Simulation summary

YbNiPH (P4/nmm); r2SCAN; cell volume V: 103.8 Å³; number of formula units Z: 2
CdHg3ZnSe5 (R3m, no. 160); PET-OMat-S (machine-learned potential); cell volume V (hexagonal axes): 875.1 Å³; number of formula units Z: 3
LaMoN3 (Cmcm, no. 63); r2SCAN+SOC; cell volume V: 304.6 Å³; number of formula units Z: 4
SiO2 (silicon dioxide) (Ibam, no. 72); r2SCAN; cell volume V: 466.1 Å³; number of formula units Z: 12; volume per atom: 12.95 Å³
MnCoO2 (I41/amd, no. 141); MACE-MPA-0 (machine-learned potential); cell volume V: 175.5 Å³; number of formula units Z: 4; volume per atom: 10.97 Å³
KBiTi2Se6 (P4/mmm, no. 123); PBE; cell volume V (Z = 1): 257.1 Å³
Ba3Gd2O7 (I4/mmm, no. 139); r2SCAN; cell volume V (Z = 2): 427.0 Å³
antiperovskite Lu3AlC; PET-MAD-S 1.6 (machine-learned potential); cell volume V: 103.4 Å³; number of formula units Z: 1
Ni2Cu4Al9 (P-3m1); PBEsol; cell volume V (15 atoms): 212.1 Å³
Na2HfSnTe4 (P2/m, no. 10); r2SCAN+rVV10; cell volume V (Z = 1): 239.8 Å³
RbSrCdCl5 (C2/c, no. 15); r2SCAN+rVV10; cell volume V: 1054 Å³; number of formula units Z: 4
Zr2Pt2GaAl (P-6m2, no. 187); PBEsol; cell volume V: 100.7 Å³; number of formula units Z: 1